First-principles data

Task: estimate the r2SCAN+D3(BJ)-ATM+SOC result for Hf3Ti6CN2 (C2/m).
Answer: unit cell volume (Z = 2) 357.4 Å³

Task: estimate the r2SCAN0 result for Cs2LiLaF6 (Fm-3m, #225).
Answer: cell volume V 716.0 Å³ and number of formula units Z 4